| Compound | Space group | Theory | Remark | Result |
|---|---|---|---|---|
| CaPtB | P-6m2, No. 187 | DFT-r2SCAN | - | conventional cell volume (3 atoms) 51.96 Å³; volume per atom 17.32 Å³ |
| BaSnOS | Pbcm | r2SCAN+rVV10 | - | unit cell volume 413.4 Å³; number of formula units Z 4; volume per atom 25.84 Å³ |
| LuGaF$_6$ | R-3, No. 148 | DFT-HSE06 | - | volume of the unit cell (hexagonal axes) 388.0 Å³; number of atoms in the cell 24 |
| ThCr2Si2-type BaRh$_2$As$_2$ | - | DFT-r2SCAN | - | volume of the unit cell (10 atoms) 214.1 Å³; volume per atom 21.41 Å³ |
| KMg$_4$Sb$_3$ | R-3m, No. 166 | DFT-PBE | - | unit-cell volume (hexagonal axes) 747.1 Å³; number of atoms in the cell 24; volume per atom 31.13 Å³ |
| Hf$_2$ZrTiO$_8$ | C222, No. 21 | DFT-PBEsol | - | volume of the conventional unit cell 320.0 Å³; number of formula units Z 2 |
| MnMg | Pm-3m | r2SCAN+rVV10 | not the ground state | volume of the conventional unit cell (Z = 1) 35.99 Å³ |
| La4AsSe3 | Cmmm | r2SCAN+rVV10 | - | unit cell volume 455.2 Å³; number of atoms in the cell 16; volume per atom 28.45 Å³ |